{"compound": "Ta2Co2AlSb", "space_group": "I-42d", "method": "r²SCAN", "magnetic moment [μB/formula unit]": 0.00}
{"compound": "KLuZn2Ge2", "space_group": "P-3m1", "method": "r²SCAN", "magnetic moment [μB/formula unit]": 0.00}
{"compound": "LaZr2N4", "space_group": "Fd-3m", "method": "r²SCAN", "remark": "the magnetic order is undecided", "magnetic moment [μB/formula unit]": 0.50}
{"compound": "VO2 (vanadium(IV) oxide)", "space_group": "Pnma", "method": "GGA-PBEsol", "magnetic moment [μB/formula unit]": 0.99}
{"compound": "SrBePH", "space_group": "P3m1", "method": "r²SCAN", "magnetic moment [μB/formula unit]": 0.00}
{"compound": "PdO2 (palladium(IV) oxide)", "space_group": "Pnnm", "method": "r²SCAN", "magnetic moment [μB/formula unit]": 0.00}
{"compound": "MnIn", "space_group": "P4/mmm", "method": "HISS", "remark": "other calculations of this phase find no net moment", "magnetic moment [μB/formula unit]": 4.40}
{"compound": "TlBiMnCl6", "space_group": "P-31c", "method": "r²SCAN+U+rVV10", "magnetic moment [μB/formula unit]": 0.00}
{"compound": "Mo5Si2", "space_group": "Pmmm", "method": "r²SCAN", "magnetic moment [μB/formula unit]": 0.00}
{"compound": "Na2CrSbTe4", "space_group": "P2/m", "method": "r²SCAN+rVV10", "magnetic moment [μB/formula unit]": 3.00}
{"compound": "BaYCuFeO5", "space_group": "P4mm", "method": "r²SCAN", "magnetic moment [μB/formula unit]": 0.00}
{"compound": "ScZrPCl2", "space_group": "P3m1", "method": "r²SCAN+rVV10", "magnetic moment [μB/formula unit]": 0.00}
{"compound": "anatase-type tin(IV) oxide", "method": "HSE06", "magnetic moment [μB/formula unit]": 0.00}
{"compound": "LaIr2Al2", "space_group": "P4/nmm", "method": "r²SCAN", "magnetic moment [μB/formula unit]": 0.00}
{"compound": "Y3VCo8", "space_group": "R3m", "method": "GGA-PBE", "magnetic moment [μB/formula unit]": 6.08}
{"compound": "C14H15ClCuN2O7", "space_group": "P-1", "method": "r²SCAN+rVV10", "magnetic moment [μB/formula unit]": 1.00}